Compound  Symmetry  System  Functional  ρ(300 K) [micro-ohm cm]  measured
L12 Pt₃Sc  Pm-3m  uniaxial [001] strain of +4.5%  DFT (PBEsol)  17.8  -
ordered PtTe₀.₅Se₀.₅  R3m  -  DFT (PBEsol)  15.1  -
CMoW  P3m1  -  r2SCAN meta-GGA  13.9  -
hcp zinc  P6₃/mmc  +1.2% (0001) biaxial strain  DFT (PBEsol)  6.1  unstrained Zn (P63/mmc): resistivity = 6 μΩ cm (293 K)